Task: estimate the r2SCAN result for CsU2O6Cl (space group Cmmm).
Answer: crystal density 5.51 g/cm^3, formation energy with respect to competing phases 59 meV atom⁻¹ and energy of cohesion 5.99 eV per atom